Calculated properties

MnVNb (Imma)
functional: r²SCAN + spin-orbit coupling
m_orb(V) for M ∥ [1 0 −0.05]: -0.021 Bohr magnetons

PtCo8Nb3 (P3m1)
functional: r²SCAN + spin-orbit coupling
orbital moment of Pt for a-axis magnetisation: 0.036 Bohr magnetons

RhMnLi3O6 (C2)
functional: r²SCAN + spin-orbit coupling
μ_orb of Mn (spins ∥ b): -0.022 Bohr magnetons
μ_orb of Rh (spins ∥ b): 0.127 Bohr magnetons
m_orb(Rh) for M ∥ [1 0 0.82]: 0.074 Bohr magnetons

PtV6As (Pm-3)
functional: r²SCAN + spin-orbit coupling
orbital moment of V for a-axis magnetisation: -0.002 Bohr magnetons
μ_orb of V (spins ∥ b): -0.006 Bohr magnetons

FeTa4Ge (P4/mcc)
functional: r²SCAN + spin-orbit coupling
orbital magnetic moment of iron with spins along c: 0.099 Bohr magnetons
μ_orb of Ta (spins ∥ b): -0.007 Bohr magnetons
μ_orb of Fe (spins ∥ b): 0.049 Bohr magnetons

AuCo2FeN (P4/mmm)
functional: r²SCAN + spin-orbit coupling
orbital magnetic moment of nitrogen with spins along c: 0.003 Bohr magnetons

SnFe6Sc12 (Im-3)
functional: r²SCAN + spin-orbit coupling
orbital moment of Fe for a-axis magnetisation: 0.037 Bohr magnetons

LaNi4Ag (F-43m)
functional: r²SCAN + spin-orbit coupling
orbital moment of La for a-axis magnetisation: -0.004 Bohr magnetons
orbital moment of Ni for a-axis magnetisation: 0.039 Bohr magnetons

CoMg (P4/nmm)
functional: r²SCAN + spin-orbit coupling
orbital moment of Co for a-axis magnetisation: 0.081 Bohr magnetons

PdNi (R-3m)
functional: r²SCAN + spin-orbit coupling
orbital magnetic moment of nickel with spins along c: 0.062 Bohr magnetons
orbital magnetic moment of palladium with spins along c: 0.012 Bohr magnetons
orbital moment of Ni for a-axis magnetisation: 0.064 Bohr magnetons

NiAuSe2 (P63/mmc)
functional: r²SCAN + spin-orbit coupling
orbital magnetic moment of nickel with spins along c: 0.044 Bohr magnetons
orbital moment of Ni for a-axis magnetisation: 0.045 Bohr magnetons

Ga3Co2Zr (P6/mmm)
functional: r²SCAN + spin-orbit coupling
μ_orb of Co (spins ∥ b): 0.042 Bohr magnetons
Co orbital moment for magnetization along [210]: 0.046 Bohr magnetons

MnSiB (P21/m)
functional: r²SCAN + spin-orbit coupling
μ_orb of Mn (spins ∥ b): 0.004 Bohr magnetons

Co2IrPd (R-3m)
functional: r²SCAN + spin-orbit coupling
orbital magnetic moment of cobalt with spins along c: 0.114 Bohr magnetons
orbital magnetic moment of palladium with spins along c: 0.020 Bohr magnetons
orbital moment of Co for a-axis magnetisation: 0.092 Bohr magnetons

RhCoTi2 (Fm-3m)
functional: r²SCAN + spin-orbit coupling
orbital moment of Co for a-axis magnetisation: 0.041 Bohr magnetons
orbital moment of Rh for a-axis magnetisation: 0.012 Bohr magnetons

TaCrGaO6 (P42nm)
functional: r²SCAN + spin-orbit coupling
orbital magnetic moment of chromium with spins along c: -0.030 Bohr magnetons
orbital magnetic moment of tantalum with spins along c: -0.003 Bohr magnetons
orbital moment of Cr for a-axis magnetisation: -0.035 Bohr magnetons
orbital moment of Ta for a-axis magnetisation: -0.002 Bohr magnetons